{"formula": "cubic ScHfIrCo", "sg": "F4̄3m, cubic", "case": "(110) plane strained biaxially by -2%", "xc": "PBEsol+DMFT", "Sommerfeld coefficient γ [mJ/(mol K²)]": 13.244}
{"formula": "tetragonal NbPSe", "sg": "P4/nmm, tetragonal", "case": "using the UPSe cell parameters", "xc": "PBEsol+DMFT", "Sommerfeld coefficient γ [mJ/(mol K²)]": 5.589}
{"formula": "Ti2CrRh", "sg": "P4/mmm", "xc": "PBEsol+DMFT", "Sommerfeld coefficient γ [mJ/(mol K²)]": 8.784}
{"formula": "trigonal Ti₃NbAu₂C₂", "sg": "P3m1, trigonal", "xc": "r²SCAN", "hull distance [meV/atom]": 39, "E_coh [eV per atom]": 5.99, "D(EF) [per eV per atom]": 0.71, "bare Sommerfeld coefficient [mJ/(mol K²)]": 13.44, "crystal density [g cm⁻³]": 9.62, "energy of formation including the spin-orbit interaction [eV per atom]": -0.690}
{"formula": "tetragonal ScV₂Ga₄", "sg": "I4/mmm, tetragonal", "xc": "r²SCAN", "vibrational entropy S_vib at T = 50 K [J/(mol K)]": 14.0, "vibrational entropy S_vib at T = 100 K [J/(mol K)]": 60.2, "vibrational entropy S_vib at T = 200 K [J/(mol K)]": 148.4, "vibrational entropy S_vib at T = 298 K [J/(mol K)]": 210.7, "vibrational entropy S_vib at T = 600 K [J/(mol K)]": 327.6, "vibrational entropy S_vib at T = 1000 K [J/(mol K)]": 415.8}
{"formula": "tetragonal BaMg₄Si₃", "sg": "P4/mmm, tetragonal", "xc": "r²SCAN", "constant-volume heat capacity (Cv, 50 K) [J/(mol K)]": 35.2, "constant-volume heat capacity (Cv, 100 K) [J/(mol K)]": 100.8, "constant-volume heat capacity (Cv, 200 K) [J/(mol K)]": 163.2, "constant-volume heat capacity (Cv, 298 K) [J/(mol K)]": 181.6, "constant-volume heat capacity (Cv, 600 K) [J/(mol K)]": 195.2, "constant-volume heat capacity (Cv, 1000 K) [J/(mol K)]": 197.6}
{"formula": "monoclinic Sc₆InP₂S₃", "sg": "C2/m, monoclinic", "xc": "r²SCAN", "hull distance [meV/atom]": 102, "E_coh [eV per atom]": 5.18, "D(EF) [per eV per atom]": 0.34, "bare Sommerfeld coefficient [mJ/(mol K²)]": 9.5, "crystal density [g cm⁻³]": 3.90}
{"formula": "tetragonal Ba₆MgZn", "sg": "I4/mmm, tetragonal", "xc": "r²SCAN", "hull distance [meV/atom]": 23, "E_coh [eV per atom]": 1.98, "D(EF) [per eV per atom]": 0.87, "bare Sommerfeld coefficient [mJ/(mol K²)]": 16.32, "crystal density [g cm⁻³]": 3.65}
{"formula": "Ir2Cu2Zn5", "sg": "P-1", "xc": "r²SCAN", "hull distance [meV/atom]": 51, "E_coh [eV per atom]": 3.45, "D(EF) [per eV per atom]": 0.27, "bare Sommerfeld coefficient [mJ/(mol K²)]": 5.76, "crystal density [g cm⁻³]": 11.71, "energy of formation including the spin-orbit interaction [eV per atom]": -0.178}
{"formula": "orthorhombic Y₂Ir₂Co", "sg": "Immm, orthorhombic", "xc": "PBEsol+DMFT", "Sommerfeld coefficient γ [mJ/(mol K²)]": 48.100}
{"formula": "tetragonal CuAlTe₂", "sg": "I4̄2d, tetragonal", "xc": "r2SCAN, quasi-harmonic to first order, at constant pressure, with the electrons' part, if any", "r2SCAN isobaric heat capacity at 300 K [J/(mol K)]": 94.8}
{"formula": "tetragonal Bi₂RuScO₆", "sg": "P4/mmm, tetragonal", "case": "using the Bi₂RuFeO₆ cell parameters", "xc": "PBEsol+DMFT", "Sommerfeld coefficient γ [mJ/(mol K²)]": 23.31}